First-principles data

formula & symmetry & method & remark & result \\
\hline
hexagonal Lu$_{2}$F$_{3}$Cl$_{3}$ & P$\bar{6}$m2, no. 187 & r2SCAN+rVV10 & - & volume of the conventional unit cell (8 atoms) 128.9 Å³ \\
cubic CsSn$_{2}$I$_{6}$ & Fd$\bar{3}$m, no. 227 & r2SCAN+rVV10 & - & volume of the unit cell 3932 Å³; number of formula units Z 8 \\
tetragonal niobium phosphide & I4$_{1}$md, no. 109 & PET-OMAD-S (machine-learned potential) & - & conventional cell volume 124.6 Å³; number of formula units Z 4 \\
Ca4I5Cl3 & Cm & r2SCAN+rVV10 & - & volume of the conventional unit cell 865.9 Å³; number of atoms in the cell 24 \\
cubic GdPtHgAg & F$\bar{4}$3m, no. 216 & DFT-PBE & - & conventional cell volume (Z = 4) 339.0 Å³; volume per atom 21.19 Å³ \\
monoclinic Tl$_{2}$TiO$_{3}$ & P2$_{1}$, no. 4 & DFT-r2SCAN & - & unit cell volume (Z = 2) 225.1 Å³; volume per atom 18.76 Å³ \\
trigonal ScZr$_{2}$N$_{3}$ & P$\bar{3}$m1, no. 164 & DFT-r2SCAN & - & conventional cell volume 70.97 Å³; number of formula units Z 1 \\
trigonal ZnSiS & P3m1, no. 156 & rev-vdW-DF2 & - & cell volume V 50.01 Å³; number of formula units Z 1; volume per atom 16.67 Å³ \\
monoclinic Cd$_{3}$Hg$_{3}$SeTe$_{5}$ & Cm, no. 8 & DFT-PBEsol & - & cell volume V 802.8 Å³; number of formula units Z 2; volume per atom 33.45 Å³ \\
HfTaC & P3m1 & DFT-r2SCAN & - & volume of the conventional unit cell 44.73 Å³; number of atoms in the cell 3 \\
orthorhombic Ti$_{2}$Rh$_{5}$Sn & Pbam, no. 55 & r2SCAN+rVV10 & - & unit cell volume 233.8 Å³; number of formula units Z 2 \\
monoclinic CaLaMgTaO$_{6}$ & Pc, no. 7 & DFT-r2SCAN & - & unit cell volume (Z = 2) 246.0 Å³; volume per atom 12.30 Å³ \\
KVCl3 & P63/mmc & DFT-PBEsol & not the ground state & volume of the conventional unit cell 233.5 Å³; number of atoms in the cell 10 \\
rhombohedral In$_{2}$CO & R$\bar{3}$m, no. 166 & PET-MAD-S 1.6 (machine-learned potential) & - & unit cell volume (hexagonal axes, Z = 6) 354.0 Å³; volume per atom 14.75 Å³ \\
tetragonal CsPtPS$_{4}$ & I4/mcm, no. 140 & DFT-PBE & - & unit-cell volume (28 atoms) 971.3 Å³ \\
marcasite-type chromium diantimonide & - & BEEF-vdW & - & cell volume 143.5 Å³; number of atoms in the cell 6 \\
ScCuTe2 & R-3m & DFT-PBEsol & - & unit cell volume (hexagonal axes) 277.6 Å³; number of formula units Z 3 \\
monoclinic ordered Ta$_{0.75}$Nb$_{0.25}$Ga & Cm, no. 8 & DFT-PBEsol & - & cell volume V (16 atoms) 256.2 Å³; volume per atom 16.01 Å³ \\
monoclinic In$_{2}$Ga$_{3}$P$_{5}$ & Cm, no. 8 & GFN1-xTB (tight binding) & - & volume of the unit cell 472.9 Å³; number of formula units Z 2 \\
trigonal ScInGaN$_{3}$ & P3m1, no. 156 & PET-MAD-S 1.6+D3(BJ) (machine-learned potential) & - & unit cell volume 65.53 Å³; number of formula units Z 1; volume per atom 10.92 Å³ \\
Cs2NaVCl6 & Fm-3m & DFT-PBEsol & - & conventional cell volume (Z = 4) 1070 Å³ \\
orthorhombic PdGa & Pnma, no. 62 & DFT-HSE06 & - & cell volume (8 atoms) 121.5 Å³ \\
orthorhombic Ti$_{2}$NbCu$_{3}$ & Amm2, no. 38 & DFT-PBEsol & - & conventional cell volume 170.3 Å³; number of atoms in the cell 12 \\
orthorhombic Rh$_{3}$Sn & Fmmm, no. 69 & DFT-r2SCAN & - & volume of the unit cell (Z = 4) 241.6 Å³; volume per atom 15.10 Å³ \\